| Crystal | Symmetry | Method | Result |
|---|---|---|---|
| LaRu | P63/mmc | HSE06 | unit cell volume (Z = 2) 101.4 Å³ |
| Dy6TeO12 | R-3 | r²SCAN | unit cell volume (hexagonal axes, 57 atoms) 770.6 Å³; volume per atom 13.52 Å³ |
| Au5Sn | R32 | r²SCAN | unit cell volume (hexagonal axes, 18 atoms) 331.2 Å³ |
| Ta2W3N5 | P-6m2 | PET-OMAD-S (machine-learned potential) | unit cell volume 103.2 Å³; number of formula units Z 1 |
| Sc8Ti10N21 | Cm | r²SCAN | unit cell volume (78 atoms) 853.3 Å³; volume per atom 10.94 Å³ |
| AlP2N3 | P-3m1 | r2SCAN+rVV10 | unit cell volume (12 atoms) 145.1 Å³ |
| IrAl7 | Cmmm | PBEsol | unit cell volume (Z = 2) 241.5 Å³ |
| Cs2KIn2I5 | C2/m | PBEsol | unit cell volume (Z = 2) 923.5 Å³ |
| Ag5CdSi | P4/mmm | r²SCAN | unit cell volume 126.6 Å³; number of formula units Z 1 |
| ScHfRuNi | F-43m | LDA | unit cell volume 246.2 Å³; number of formula units Z 4 |
| Ru3Si2 | P-6m2 | PBEsol | unit cell volume 72.00 Å³; number of atoms in the cell 5 |
| K2OsO2Br2Cl2 | Fmmm | PBEsol | unit cell volume (36 atoms) 896.1 Å³; volume per atom 24.89 Å³ |
| MgZn3Te4 | Pmm2 | PET-OMat-S (machine-learned potential) | unit cell volume 246.2 Å³; number of formula units Z 1 |
| Zn2SSe | P-4m2 | LDA | unit cell volume (8 atoms) 161.7 Å³ |
| Sr2ZnSn2OS6 | P-421m | HSE06+D3 | unit cell volume 573.1 Å³; number of formula units Z 2 |
| Sr4OF6 | P42/nmc | r²SCAN | unit cell volume 386.1 Å³; number of atoms in the cell 22 |